Calculated properties

1. In4AlP3Sb2 (Imm2, orthorhombic): HSE06 volume of the conventional unit cell (20 atoms) 560.0 Å³, volume per atom 28.00 Å³
2. barium lanthanum tantalum oxide (Ba3LaTa3O12) (R3m, rhombohedral): r2SCAN volume of the conventional unit cell (hexagonal axes) 792.9 Å³, number of formula units Z 3
3. Ba3OSe2 (P-3m1): MS0 volume of the conventional unit cell 185.2 Å³, number of atoms in the cell 6, volume per atom 30.87 Å³
4. Cs2PdC2 (P-3m1): PBE volume of the conventional unit cell (5 atoms) 151.4 Å³
5. indium telluride (In5Te) (P-1, triclinic): r²SCAN+rVV10 volume of the conventional unit cell (Z = 1) 165.4 Å³, volume per atom 27.56 Å³
6. Ta2S (P4/nmm): r²SCAN+D3(BJ) volume of the conventional unit cell 100.4 Å³, number of formula units Z 2, volume per atom 16.73 Å³
7. potassium scandium oxide (KScO2) (R-3m, rhombohedral): LDA volume of the conventional unit cell (hexagonal axes) 155.1 Å³, number of formula units Z 3
8. intermetallic Ti2MnCo (P4/mmm, tetragonal): PBE volume of the conventional unit cell 52.44 Å³, number of atoms in the cell 4
9. rubidium palladium hydride (Rb2PdH4) (P4_2/mnm, tetragonal): r2SCAN volume of the conventional unit cell 294.1 Å³, number of formula units Z 2
10. Rb4NaTiWO3F9 (Pm, monoclinic): r2SCAN volume of the conventional unit cell (19 atoms) 315.4 Å³
11. manganese zirconium oxide (MnZrO3) (R3c, rhombohedral): SevenNet-0 (machine-learned potential) volume of the conventional unit cell (hexagonal axes) 380.9 Å³, number of atoms in the cell 30
12. C7H13N3O3 (P2_1, monoclinic): r²SCAN+rVV10 volume of the conventional unit cell (52 atoms) 434.7 Å³
13. BeSiN2 (Pm, monoclinic): r²SCANh volume of the conventional unit cell 98.88 Å³, number of atoms in the cell 12
14. titanium tantalum nitride (Ti4TaN4) (I4/m, tetragonal): PBEsol volume of the conventional unit cell (Z = 2) 187.9 Å³
15. Ca2SnSiAs4 (I-4, tetragonal): PET-OMAD-S (machine-learned potential) volume of the conventional unit cell (16 atoms) 416.6 Å³, volume per atom 26.04 Å³
16. yttrium aluminum indium nitride (YAl2InN4) (I-4m2, tetragonal): PBEsol volume of the conventional unit cell (16 atoms) 178.0 Å³, volume per atom 11.13 Å³